Calculated properties

When IrSb2 (P21/c) is measured, the density is 10.98 g/cm³ (300 K). Within r2SCAN, IrSb2 (Pnnm, No. 58) is found to have an energy above hull of 43 meV/atom, a cohesive energy of 4.46 eV/atom, a states at Fermi level of 0.31 per eV per atom, an unenhanced Sommerfeld coefficient of 2.19 mJ/(mol K²), a density of 10.64 g/cm³ and a formation energy with spin-orbit coupling of -0.380 eV/atom.

CoAuSn2 (P-3m1) was studied in PBEsol+DMFT, where its electronic heat capacity coefficient γ equals 6.496 mJ/(mol K²).

Within r2SCAN, Ir7Ru (P-6m2, No. 187) is found to have a mean linear thermal expansion coefficient at 300 K of 6.693 10⁻⁶/K, a mean Grüneisen parameter at 300 K of 2.602, a heat capacity at constant pressure at 300 K of 200.40 J/(mol K) and an entropy at 298.15 K of 288.72 J/(mol K).

VZnGa (P63/mmc) (at 3 GPa) was studied in PBEsol+DMFT, where its electronic heat capacity coefficient γ equals 26.595 mJ/(mol K²).

Within harmonic phonons (r2SCAN+U, with PBEsol+U's Born charges), MgMn2(PO4)2 (P-1) is found to have a vibrational entropy at 298 K by r2SCAN+U of 220 J/(mol K), a harmonic heat capacity at 298 K by r2SCAN+U of 218 J/(mol K), a lowest phonon among the waves that double the cell (negative if imaginary) by r2SCAN+U of 45 cm⁻¹, a ratio of the lowest phonon gap's upper edge to its lower (1 if there is no gap) by r2SCAN+U of 1.06, a highest phonon at Γ without the LO shift by r2SCAN+U of 1047 cm⁻¹ and a most imaginary phonon (negative, or 0 if there is none) by r2SCAN+U of 0 cm⁻¹.

Ir3Ge (I4/mcm, No. 140) was studied in r2SCAN, where its energy above hull equals 71 meV/atom, its cohesive energy equals 6.41 eV/atom, its states at Fermi level equals 0.58 per eV per atom, its unenhanced Sommerfeld coefficient equals 5.44 mJ/(mol K²), its density equals 18.89 g/cm³ and its formation energy with spin-orbit coupling equals -0.078 eV/atom.

V2CrFe (P4/mmm, No. 123) was studied in r2SCAN, where its energy above hull equals 0.0 meV/atom, its cohesive energy equals 4.45 eV/atom, its states at Fermi level equals 0.55 per eV per atom, its unenhanced Sommerfeld coefficient equals 5.24 mJ/(mol K²) and its density equals 6.87 g/cm³.

Within PBEsol+DMFT, Co5Li (P4/mmm, No. 123) is found to have an electronic heat capacity coefficient γ of 84.78 mJ/(mol K²).

TaNiRuRh (Pmmm, No. 47) was studied in r2SCAN, where its energy above hull equals 20 meV/atom, its cohesive energy equals 6.49 eV/atom, its states at Fermi level equals 0.74 per eV per atom, its unenhanced Sommerfeld coefficient equals 7.00 mJ/(mol K²), its density equals 13.45 g/cm³ and its formation energy with spin-orbit coupling equals -0.407 eV/atom.

BeZnSn2As4 (I-4, No. 82) was studied in r2SCAN, where its vibrational entropy (50 K) equals 31.2 J/(mol K), its vibrational entropy (100 K) equals 90.4 J/(mol K), its vibrational entropy (200 K) equals 189.6 J/(mol K), its vibrational entropy (298 K) equals 259.2 J/(mol K), its vibrational entropy (600 K) equals 391.2 J/(mol K) and its vibrational entropy (1000 K) equals 492.0 J/(mol K).

Ca2Fe2O7 (Imma, No. 74) was studied in r2SCAN+U, where its isochoric heat capacity (50 K) equals 23 J/(mol K), its isochoric heat capacity (100 K) equals 78 J/(mol K), its isochoric heat capacity (200 K) equals 169 J/(mol K), its isochoric heat capacity (298 K) equals 214 J/(mol K), its isochoric heat capacity (600 K) equals 257 J/(mol K) and its isochoric heat capacity (1000 K) equals 267 J/(mol K).

Hg2Tl2Se (R-3m, No. 166) was studied in r2SCAN+rVV10, where its energy above hull equals 39 meV/atom, its cohesive energy equals 1.99 eV/atom, its states at Fermi level equals 0.11 per eV per atom, its unenhanced Sommerfeld coefficient equals 1.25 mJ/(mol K²), its density equals 10.44 g/cm³ and its formation energy with spin-orbit coupling equals -0.164 eV/atom.

Sr2PdGa3Ge4 (P-4m2) was studied in r2SCAN, where its energy above hull equals 82 meV/atom, its cohesive energy equals 3.61 eV/atom, its states at Fermi level equals 0.29 per eV per atom, its unenhanced Sommerfeld coefficient equals 6.9 mJ/(mol K²) and its density equals 6.18 g/cm³.

LaY2Fe8Ni (R3m) was studied in PBEsol+DMFT, where its electronic heat capacity coefficient γ equals 278.9 mJ/(mol K²).

Within r2SCAN, SrPt2GaGe (P4/nmm, No. 129) is found to have an energy above hull of 15 meV/atom, a cohesive energy of 4.86 eV/atom, a states at Fermi level of 0.42 per eV per atom, an unenhanced Sommerfeld coefficient of 4.95 mJ/(mol K²), a density of 10.42 g/cm³ and a formation energy with spin-orbit coupling of -0.857 eV/atom.

Within PBEsol, SrZn2N2 (P-3m1, No. 164) is found to have a lowest optical phonon at the zone centre (negative if imaginary) of 129.2 cm⁻¹, a mean linear thermal expansion coefficient at 300 K of 12.02 10⁻⁶/K, a thermal expansion coefficient across the c axis at 300 K of 10.95 10⁻⁶/K, a thermal expansion coefficient along the c axis at 300 K of 14.16 10⁻⁶/K, a mean Grüneisen parameter at 300 K of 1.641 and a heat capacity at constant pressure at 300 K of 108.95 J/(mol K).